Crystal & Space group & Theory & Result \\
\hline
RuLaCs$_{2}$O$_{6}$ & Fm$\bar{3}$m, No. 225 & PBEsol & cell volume (40 atoms) 635.7 Å³ \\
monoclinic Nb$_{5}$VCr$_{2}$ & C2 & r2SCAN & volume of the unit cell 253.4 Å³; number of formula units Z 2 \\
tetragonal Sr$_{2}$PbSnO$_{6}$ & P4/mmm & r2SCAN & volume of the conventional unit cell (10 atoms) 143.2 Å³ \\
chalcopyrite BeSnP$_{2}$ & - & r2SCAN & conventional cell volume 318.0 Å³; number of atoms in the cell 16 \\
orthorhombic LiSrSb & Pnma & r2SCAN+D3 & conventional cell volume 322.3 Å³; number of atoms in the cell 12 \\
hexagonal UPdGa & P$\bar{6}$2m & PBE & unit cell volume (9 atoms) 175.3 Å³; volume per atom 19.48 Å³ \\
tetragonal Ir$_{2}$PtPd & P4/mmm & r2SCAN & unit cell volume 58.43 Å³; number of atoms in the cell 4; volume per atom 14.61 Å³ \\
Hg2CuTi-type Mn$_{2}$CoGa & - & PBE & unit-cell volume 191.7 Å³; number of atoms in the cell 16; volume per atom 11.98 Å³ \\
orthorhombic lead monoxide & - & r2SCAN+rVV10 & volume of the conventional unit cell (8 atoms) 153.9 Å³; volume per atom 19.23 Å³ \\
tetragonal CaTaGe & P4/nmm & PET-OMAD-S (machine-learned potential) & conventional cell volume (Z = 2) 127.7 Å³ \\
hexagonal TlSnSbSe$_{3}$ & P6$_{3}$ & r2SCAN+rVV10 & conventional cell volume 368.8 Å³; number of atoms in the cell 12 \\
CePd2Sn3 & Pbcm & r2SCAN & conventional cell volume 544.8 Å³; number of atoms in the cell 24 \\
Co2Ga2SiO8 & C2/m & PBE+U & volume of the unit cell (26 atoms) 263.1 Å³ \\
tetragonal InGa$_{2}$AsP$_{2}$ & P4mm & PET-OMAD-S (machine-learned potential) & unit cell volume (Z = 1) 114.5 Å³; volume per atom 19.09 Å³ \\
orthorhombic WTe$_{2}$ (tungsten telluride) & Pmn2$_{1}$ & optB86b-vdW & volume of the unit cell 312.8 Å³; number of formula units Z 4; volume per atom 26.07 Å³ \\
hexagonal Sc$_{2}$WC$_{2}$N & P6$_{3}$/mmc & r2SCAN & cell volume V (Z = 2) 133.8 Å³ \\
orthorhombic Sb$_{2}$Te$_{3}$ (antimony tritelluride) & Pnma & HSE06+D3 & unit cell volume 610.8 Å³; number of atoms in the cell 20 \\
monoclinic Cs$_{4}$BiAsO$_{5}$ & Cm & MACE-MPA-0+D3(BJ) (machine-learned potential) & volume of the unit cell 590.2 Å³; number of formula units Z 2; volume per atom 26.83 Å³ \\
monoclinic Sc$_{2}$In$_{2}$AlGaN$_{6}$ & Cm & PBEsol & volume of the unit cell (Z = 2) 321.5 Å³ \\
orthorhombic Ni$_{2}$Al$_{2}$O$_{5}$ & Pmma & r2SCAN+U & unit cell volume (Z = 8) 668.2 Å³ \\
monoclinic VCuBr$_{2}$F & P2/m & PET-OMat-S (machine-learned potential) & conventional cell volume 107.5 Å³; number of atoms in the cell 5; volume per atom 21.50 Å³ \\
tetragonal Li$_{2}$Se (dilithium selenide) & I4/mmm & r2SCAN & conventional cell volume 529.5 Å³; number of atoms in the cell 30 \\
Cu2Sb-type manganese aluminum germanide & P4/nmm & LDA & volume of the conventional unit cell 83.82 Å³; number of atoms in the cell 6 \\
Si2(CN2)N2 & Aea2 & r2SCAN & cell volume V 368.2 Å³; number of atoms in the cell 28 \\
cubic Y$_{4}$As$_{3}$P & Pm$\bar{3}$m & TM & volume of the conventional unit cell 189.5 Å³; number of atoms in the cell 8 \\
Hf2CrN3 & I4/mmm & r2SCAN & conventional cell volume (Z = 2) 132.4 Å³; volume per atom 11.04 Å³ \\
trigonal Au$_{3}$TlBi$_{2}$ & P3m1 & PBE & cell volume 160.4 Å³; number of atoms in the cell 6; volume per atom 26.74 Å³ \\
orthorhombic MgYZn$_{2}$In & F222 & PBEsol & cell volume 1226 Å³; number of formula units Z 12; volume per atom 20.43 Å³ \\
tetragonal KNaTl$_{2}$Se$_{4}$ & I422 & r2SCAN+rVV10 & unit-cell volume 433.3 Å³; number of formula units Z 2 \\
CrVO4-type indium(III) phosphate & Cmcm & r2SCAN & unit cell volume (24 atoms) 291.8 Å³ \\
tetragonal Zr$_{3}$TiO$_{8}$ & I$\bar{4}$2m & r2SCAN+rVV10 & unit cell volume 263.8 Å³; number of atoms in the cell 24 \\
orthorhombic ScAl$_{3}$O$_{6}$ & Pna2$_{1}$ & r2SCAN & unit cell volume (40 atoms) 392.0 Å³ \\